NaCuGe4Te5 in I-4 was studied in DFT (r2SCAN), where its formation energy from the elements equals -0.13 eV atom⁻¹.
Within DFT (PBEsol), tetragonal LaScInN3 in I4mm is found to have a bulk modulus K of 138 GPa.
cubic Cs2BiInF6 in Fm-3m was studied in DFT (r2SCAN), where its magnetic moment per atom equals 0.00 μB/atom.
Within r2SCAN+rVV10, trigonal (BF3)2(PF3) in P3m1 is found to have a volume per atom of 16.6 Å3/atom.
Within DFT (r2SCAN), AgCo3CrSe5 in R3m is found to have a formation energy from the elements of -0.39 eV atom⁻¹.
rhombohedral Na2YInO4 in R-3m was studied in hybrid DFT (HSE06), where its calculated E_g (direct) equals 3.99 eV.
Within DFT (PBE), monoclinic Cs2HfSe3 in C2/m is found to have a formation energy from the elements of -1.34 eV atom⁻¹.
Within DFT (r2SCAN), tetragonal PaNiGa5 in P4/mmm is found to have a crystal density of 8.70 g cm⁻³, an E_compound − E_competing phases of -44 meV/atom, an E_coh of 4.03 eV atom⁻¹ and a density of states at the Fermi level of 0.40 per eV per atom.